Computed values

DFT-r2SCAN gives La3Y7 [C2/m] a bulk modulus K of 32 GPa.

DFT-r2SCAN predicts that Li₂V₃WN₆ [C2/m, no. 12] has a total magnetic moment per atom of 0.06 μB per atom.